Computed values

| Crystal | Space group | Theory | Remark | Result |
|---|---|---|---|---|
| MoLaBO6 | P21/c, #14 | DFT-r2SCAN | - | elastic constant (C11) 170 GPa; elastic constant (C12) 53.4 GPa; elastic constant (C13) 78.9 GPa; elastic constant (C22) 157 GPa; elastic constant (C23) 85.0 GPa; elastic constant (C33) 168 GPa |
| Pd2BaGeSe4 | I-42m, #121 | r2SCAN+rVV10 | - | elastic constant (C11) 113 GPa; elastic constant (C12) 77.6 GPa; elastic constant (C13) 39.8 GPa; elastic constant (C33) 62.2 GPa; elastic constant (C44) 14.4 GPa; elastic constant (C66) 45.2 GPa |
| Zn2Pd2Sr3P4 | P-3m1, #164 | DFT-r2SCAN | - | elastic constant (C11) 150 GPa; elastic constant (C12) 64.8 GPa; elastic constant (C13) 37.6 GPa; elastic constant (C33) 120 GPa; elastic constant (C44) 35.5 GPa; elastic constant (C14) -3.9 GPa |
| AuPtMg3 | Fmmm, #69 | DFT-r2SCAN | elastically unstable | elastic constant (C11) 175 GPa; elastic constant (C12) 56.6 GPa; elastic constant (C13) 64.1 GPa; elastic constant (C22) 120 GPa; elastic constant (C23) 48.8 GPa; elastic constant (C33) 134 GPa |
| SrSi2 | P4332 | DFT-r2SCAN | - | elastic constant (C11) 91.5 GPa; elastic constant (C12) 49.2 GPa; elastic constant (C44) 49.0 GPa |
| Bi2InLiCs2 | Ibam, #72 | r2SCAN+rVV10 | - | elastic constant (C44) 4.0 GPa; elastic constant (C55) 11.3 GPa; elastic constant (C66) 4.4 GPa |
| TiPdIn2 | P4/mmm | DFT-r2SCAN | - | elastic constant (C11) 159 GPa; elastic constant (C12) 74.7 GPa; elastic constant (C13) 95.2 GPa; elastic constant (C33) 131 GPa; elastic constant (C44) 76.1 GPa; elastic constant (C66) 54.8 GPa |
| IrLa2Ge2 | C2/m, #12 | DFT-r2SCAN | - | elastic constant (C11) 111 GPa; elastic constant (C12) 57.3 GPa; elastic constant (C13) 47.3 GPa; elastic constant (C22) 146 GPa; elastic constant (C23) 67.7 GPa; elastic constant (C33) 141 GPa |
| Pd6FeMn | P4/mmm, #123 | DFT-r2SCAN | - | elastic constant (C11) 228 GPa; elastic constant (C12) 149 GPa; elastic constant (C13) 148 GPa; elastic constant (C33) 230 GPa; elastic constant (C44) 93.7 GPa; elastic constant (C66) 93.2 GPa |
| In2MnBiS6 | P-1, #2 | DFT-r2SCAN | - | elastic constant (C44) 23.5 GPa; elastic constant (C55) 24.4 GPa; elastic constant (C66) 23.1 GPa; elastic constant (C14) -5.6 GPa; elastic constant (C15) -1.0 GPa; elastic constant (C16) 5.2 GPa |
| Ni4MnLa2Ge3 | P-4m2, #115 | DFT-r2SCAN | - | elastic constant (C11) 195 GPa; elastic constant (C12) 56.1 GPa; elastic constant (C13) 95.4 GPa; elastic constant (C33) 153 GPa; elastic constant (C44) 47.6 GPa; elastic constant (C66) 30.0 GPa |
| SnPd2Y | P63/mmc, #194 | DFT-r2SCAN | - | elastic constant (C11) 196 GPa; elastic constant (C12) 94.1 GPa; elastic constant (C13) 77.3 GPa; elastic constant (C33) 158 GPa; elastic constant (C44) 40.6 GPa |
| Ir2Rh7Ni2 | P-1, #2 | DFT-r2SCAN | - | elastic constant (C11) 503 GPa; elastic constant (C12) 177 GPa; elastic constant (C13) 146 GPa; elastic constant (C22) 477 GPa; elastic constant (C23) 179 GPa; elastic constant (C33) 500 GPa |
| LaNi5Si3 | Cmcm | DFT-r2SCAN | - | elastic constant (C11) 246 GPa; elastic constant (C12) 110 GPa; elastic constant (C13) 114 GPa; elastic constant (C22) 295 GPa; elastic constant (C23) 97.8 GPa; elastic constant (C33) 267 GPa |
| HgMn(SCN)4 | I-4 | DFT-r2SCAN | - | elastic constant (C16) -0.4 GPa |
| PtCa2P | Amm2, #38 | DFT-r2SCAN | - | elastic constant (C11) 156 GPa; elastic constant (C12) 13.4 GPa; elastic constant (C13) 49.2 GPa; elastic constant (C22) 90.2 GPa; elastic constant (C23) 56.4 GPa; elastic constant (C33) 108 GPa |
| RhRuCr2 | Pmmn, #59 | DFT-r2SCAN | - | elastic constant (C44) 107 GPa; elastic constant (C55) 62.6 GPa; elastic constant (C66) 104 GPa |
| Sc6GeP2Se3 | C2/m, #12 | DFT-r2SCAN | - | elastic constant (C44) 81.9 GPa; elastic constant (C55) 55.2 GPa; elastic constant (C66) 51.1 GPa; elastic constant (C15) 15.3 GPa; elastic constant (C25) -7.2 GPa; elastic constant (C35) -5.5 GPa |
| Zn5Sc6Ge | Cmmm, #65 | DFT-r2SCAN | - | elastic constant (C44) 69.8 GPa; elastic constant (C55) 77.0 GPa; elastic constant (C66) 25.0 GPa |
| InY2La2 | R-3m, #166 | DFT-r2SCAN | - | elastic constant (C11) 79.1 GPa; elastic constant (C12) 27.8 GPa; elastic constant (C13) 12.7 GPa; elastic constant (C33) 73.1 GPa; elastic constant (C44) 21.0 GPa; elastic constant (C14) -12.9 GPa |
| SbO5S | P-1, #2 | DFT-r2SCAN | - | elastic constant (C44) 41.7 GPa; elastic constant (C55) 47.6 GPa; elastic constant (C66) 38.1 GPa; elastic constant (C14) -7.2 GPa; elastic constant (C15) -1.5 GPa; elastic constant (C16) 27.1 GPa |
| InNaK2Sb2 | Cmce, #64 | r2SCAN+rVV10 | - | elastic constant (C44) 10.2 GPa; elastic constant (C55) 20.9 GPa; elastic constant (C66) 9.7 GPa |
| Cu4PtY5 | P4/mmm, #123 | DFT-r2SCAN | - | elastic constant (C11) 133 GPa; elastic constant (C12) 56.6 GPa; elastic constant (C13) 56.0 GPa; elastic constant (C33) 130 GPa; elastic constant (C44) 36.8 GPa; elastic constant (C66) 37.9 GPa |
| Zn3MgSr4 | P4/mmm, #123 | DFT-r2SCAN | - | elastic constant (C11) 48.7 GPa; elastic constant (C12) 9.4 GPa; elastic constant (C13) 16.9 GPa; elastic constant (C33) 41.2 GPa; elastic constant (C44) 20.1 GPa; elastic constant (C66) 12.5 GPa |
| InZnPd4Sc2 | R-3m, #166 | DFT-r2SCAN | - | elastic constant (C11) 201 GPa; elastic constant (C12) 108 GPa; elastic constant (C13) 92.3 GPa; elastic constant (C33) 213 GPa; elastic constant (C44) 30.7 GPa; elastic constant (C14) -20.8 GPa |
| Ca3YTe4 | Cmmm | r2SCAN+rVV10 | - | elastic constant (C44) 20.8 GPa; elastic constant (C55) 51.6 GPa; elastic constant (C66) 21.0 GPa |
| AlTb | Pbcm, #57 | DFT-r2SCAN | - | elastic constant (C11) 137 GPa; elastic constant (C12) 39.8 GPa; elastic constant (C13) 26.4 GPa; elastic constant (C22) 138 GPa; elastic constant (C23) 35.2 GPa; elastic constant (C33) 133 GPa |
| CoNiTe4 | P2/m, #10 | r2SCAN+rVV10 | - | elastic constant (C44) 36.0 GPa; elastic constant (C55) 17.2 GPa; elastic constant (C66) 16.6 GPa; elastic constant (C15) 1.7 GPa; elastic constant (C25) -11.1 GPa; elastic constant (C35) 12.8 GPa |
| Ba2P7I | P21/m, #11 | r2SCAN+rVV10 | - | elastic constant (C11) 61.2 GPa; elastic constant (C12) 14.9 GPa; elastic constant (C13) 27.3 GPa; elastic constant (C22) 58.9 GPa; elastic constant (C23) 16.7 GPa; elastic constant (C33) 60.9 GPa |
| Al3Ti4Hf2C3 | C2/c, #15 | DFT-r2SCAN | - | elastic constant (C46) 0.5 GPa |
| AsS2 | P21, #4 | r2SCAN+rVV10 | - | elastic constant (C11) 36.0 GPa; elastic constant (C12) 2.8 GPa; elastic constant (C13) 13.0 GPa; elastic constant (C22) 43.7 GPa; elastic constant (C23) 6.1 GPa; elastic constant (C33) 36.3 GPa |
| NbZr2C2 | C2/m, #12 | DFT-r2SCAN | - | elastic constant (C11) 335 GPa; elastic constant (C12) 89.5 GPa; elastic constant (C13) 118 GPa; elastic constant (C22) 332 GPa; elastic constant (C23) 130 GPa; elastic constant (C33) 316 GPa |